VCr2Mn3 (P4/mmm) by r2SCAN meta-GGA => conventional cell volume 66.75 Å³, number of atoms in the cell 6
Ta2W (I4/mmm) by r2SCAN+SOC => conventional cell volume 103.4 Å³, number of atoms in the cell 6
Mg2IrCuN2 (Pmmm) by DFT (PBEsol) => conventional cell volume 79.73 Å³, number of atoms in the cell 6
TiW3 (Immm) by r2SCAN meta-GGA => conventional cell volume 126.7 Å³, number of formula units Z 2, volume per atom 15.84 Å³
Cd2GeSiP4 (I-4) by r2SCAN+rVV10 => conventional cell volume 345.9 Å³, number of formula units Z 2, volume per atom 21.62 Å³
Au2CdGeSe4 (I-42m) by SevenNet-l3i5+D3(BJ) (machine-learned potential) => conventional cell volume 421.8 Å³, number of atoms in the cell 16
BaTiF6 (Fm-3m) by DFT-LDA => conventional cell volume (Z = 4) 663.2 Å³
CsCuS (P63/mmc) by WC => conventional cell volume 146.7 Å³, number of formula units Z 2
Sr3Si4As (R-3m) by r2SCAN+rVV10 => conventional cell volume (hexagonal axes) 602.2 Å³, number of atoms in the cell 24, volume per atom 25.09 Å³
Ga3AlO6 (Cm) by SevenNet-0 (machine-learned potential) => conventional cell volume 211.2 Å³, number of formula units Z 2
Cu2CdGe4S10 (I-42d) by r2SCAN meta-GGA => conventional cell volume (Z = 4) 1463 Å³, volume per atom 21.52 Å³
TaNb3Mo3Pt (Pmmm) by DFT (PBEsol) => conventional cell volume 130.5 Å³, number of formula units Z 1
InAl4SbAs4 (Imm2) by MS-B86bl => conventional cell volume 513.9 Å³, number of formula units Z 2
IrCo3Ni (Imm2) by DFT (PBEsol) => conventional cell volume (10 atoms) 111.8 Å³, volume per atom 11.18 Å³
C7H2Ag2O6 (C2/c) by r2SCAN+rVV10 => conventional cell volume (68 atoms) 712.0 Å³, volume per atom 10.47 Å³
Co2GaAl5 (P-6m2) by DFT (PBE) => conventional cell volume (8 atoms) 113.2 Å³
Ca26CuF54 (Immm) by r2SCAN meta-GGA => conventional cell volume (162 atoms) 2158 Å³
ordered Ga0.25Al0.75Sb (R3m) by HISS => conventional cell volume (hexagonal axes, 24 atoms) 692.5 Å³
Zr3PtPdNiSi3 (P-62m) by DFT (PBEsol) => conventional cell volume 287.7 Å³, number of atoms in the cell 18
beta-CoAl by DFT (PBEsol) => conventional cell volume (2 atoms) 22.48 Å³
AuBiO2 (C2/m) by SevenNet-0 (machine-learned potential) => conventional cell volume 298.5 Å³, number of formula units Z 4, volume per atom 18.65 Å³
Sn4P3 (R-3m) by MACE-MPA-0 (machine-learned potential) => conventional cell volume (hexagonal axes) 496.7 Å³, number of formula units Z 3
WC-type TaC (P-6m2) by r2SCAN meta-GGA => conventional cell volume (2 atoms) 22.99 Å³, volume per atom 11.50 Å³
Y2PdGe (Fm-3m) by r2SCAN+rVV10 => conventional cell volume 349.0 Å³, number of formula units Z 4
BiF4 (P1) by r2SCAN+D3(BJ) => conventional cell volume (10 atoms) 143.1 Å³
Ba2GeSe4 (Ama2) by PBEsol+D3(BJ) => conventional cell volume 829.3 Å³, number of formula units Z 4
MoAlB MAB phase (Cmcm) by SevenNet-l3i5 (machine-learned potential) => conventional cell volume (Z = 4) 140.9 Å³
BaZnInGa2 (Imm2) by rMS-RPBEl => conventional cell volume (Z = 2) 243.0 Å³
MgPb4S5 (Immm) by r2SCAN meta-GGA => conventional cell volume (20 atoms) 499.5 Å³
AgZn3GaS5 (C2221) by r2SCAN+rVV10 => conventional cell volume 802.0 Å³, number of atoms in the cell 40
Na2BaTiO4 (I-42m) by r2SCAN meta-GGA => conventional cell volume 242.6 Å³, number of formula units Z 2, volume per atom 15.16 Å³
Li7TaO6 (R3) by MACE-MPA-0 (machine-learned potential) => conventional cell volume (hexagonal axes) 402.3 Å³, number of atoms in the cell 42, volume per atom 9.579 Å³